DFT results

NaRuS₃ (sodium ruthenium sulfide) (space group R-3, rhombohedral); PBEsol+DMFT; Sommerfeld parameter γ 4.475 mJ/(mol K²)
ZrTiMn2Co2 (space group C2221); PBEsol+DMFT; Sommerfeld parameter γ 47.700 mJ/(mol K²)
intermetallic NbPt₂ (space group I4/mmm, tetragonal), (110) facet, thickness t = 7.2 Å; PBEsol+DMFT; Sommerfeld parameter γ 4.296 mJ/(mol K²)
TlFeSe₂ (thallium iron selenide) (space group C2/m, monoclinic), (100) facet, thickness t = 5.1 Å; PBEsol+DMFT; Sommerfeld parameter γ 20.564 mJ/(mol K²)
intermetallic Co₃PtPd₂, (100) film, thickness: approx. 11 Å, indexing: ordered cell, substitution: Ir for outermost Pd; PBEsol+DMFT; Sommerfeld parameter γ 153.66 mJ/(mol K²)
intermetallic FeCuGa₂ (space group P4/mmm, tetragonal), uniaxial strain ε = +1.2% along [001]; PBEsol+DMFT; Sommerfeld parameter γ 28.348 mJ/(mol K²)
NbNiSi (space group P4/nmm); PBEsol+DMFT; Sommerfeld parameter γ 7.221 mJ/(mol K²)
intermetallic TaW₃Ru₂ (space group Cmm2, orthorhombic); PBEsol+DMFT; Sommerfeld parameter γ 16.740 mJ/(mol K²)
CoGeSTe (space group Cm, monoclinic), keeping the SnGeSTe lattice; PBEsol+DMFT; Sommerfeld parameter γ 41.72 mJ/(mol K²)
PdO₂F₅ (space group P1, triclinic), uniaxial strain ε = +2.4% along [001]; PBEsol+DMFT; Sommerfeld parameter γ 38.824 mJ/(mol K²)
MoPb2S4Se2 (space group P-3m1); PBEsol+DMFT; Sommerfeld parameter γ 18.180 mJ/(mol K²)
intermetallic Pd₂AgSn (space group C2/m, monoclinic); PBEsol+DMFT; Sommerfeld parameter γ 4.908 mJ/(mol K²)
VSiSb (space group P4/nmm, tetragonal); PBEsol+DMFT; Sommerfeld parameter γ 2.349 mJ/(mol K²)
RuCo₄Al₂Si₃ (ruthenium cobalt aluminum silicide) (space group Amm2, orthorhombic); PBEsol+DMFT; Sommerfeld parameter γ 37.87 mJ/(mol K²)
CaIrRuSn2 (space group I-4m2); PBEsol+DMFT; Sommerfeld parameter γ 7.440 mJ/(mol K²)
Rh6Ni5 (space group P-1); PBEsol+DMFT; Sommerfeld parameter γ 67.50 mJ/(mol K²)
Sc5Co4Si (space group P4/mmm); PBEsol+DMFT; Sommerfeld parameter γ 25.37 mJ/(mol K²)
RuN₂ (ruthenium dinitride) (space group Pnnm, orthorhombic); PBEsol+DMFT; Sommerfeld parameter γ 4.059 mJ/(mol K²)
intermetallic VPt₅Ag₂ (space group I4/mmm, tetragonal); PBEsol+DMFT; Sommerfeld parameter γ 22.800 mJ/(mol K²)
intermetallic Sc₂Ru₃Co (space group R-3m, rhombohedral); PBEsol+DMFT; Sommerfeld parameter γ 16.200 mJ/(mol K²)
PdPt₃Ge₂ (palladium platinum germanide) (space group Pmc2₁, orthorhombic); PBEsol+DMFT; Sommerfeld parameter γ 2.838 mJ/(mol K²)
NbIr7 (space group Fm-3m); PBEsol+DMFT; Sommerfeld parameter γ 14.976 mJ/(mol K²)
MgRu2Sn2 (space group P4/mbm); PBEsol+DMFT; Sommerfeld parameter γ 5.250 mJ/(mol K²)
Ti₂VSSe₅ (space group P3m1, trigonal), +1.5% shear deformation between [11-20] and [1-100]; PBEsol+DMFT; Sommerfeld parameter γ 26.010 mJ/(mol K²)
intermetallic NbAg (space group Pm-3m, cubic); PBEsol+DMFT; Sommerfeld parameter γ 4.578 mJ/(mol K²)
intermetallic Mg₃Y₄Co₂ (space group P2/m, monoclinic), uniaxial strain ε = -0.75% along [100]; PBEsol+DMFT; Sommerfeld parameter γ 22.230 mJ/(mol K²)
ordered Ba₀.₅Ca₀.₅Rh₂In (space group P2/m, monoclinic); PBEsol+DMFT; Sommerfeld parameter γ 9.120 mJ/(mol K²)
TiHfSb (titanium hafnium antimonide) (space group I4mm, tetragonal); PBEsol+DMFT; Sommerfeld parameter γ 9.381 mJ/(mol K²)
VTiNbS₆ (vanadium titanium niobium sulfide) (space group Cm, monoclinic), uniaxial strain ε = -0.75% along [010]; PBEsol+DMFT; Sommerfeld parameter γ 23.202 mJ/(mol K²)
Hf3Pt2NiAl3 (space group P-62m); PBEsol+DMFT; Sommerfeld parameter γ 4.968 mJ/(mol K²)
HfNbW₂Si₂ (hafnium niobium tungsten silicide) (space group Amm2, orthorhombic); PBEsol+DMFT; Sommerfeld parameter γ 5.676 mJ/(mol K²)
L12 VPt₃, (001) in-plane biaxial strain of +3%; PBEsol+DMFT; Sommerfeld parameter γ 44.08 mJ/(mol K²)